| Formula | Space group | Method | Mass per unit volume [g/cm^3] | Energy relative to the most stable decomposition products [meV per atom] | Atomisation energy per atom [eV/atom] |
|---|---|---|---|---|---|
| Sc3Cu3Sb4 | I-43d | r²SCAN+rVV10 | 6.84 | 42 | 4.26 |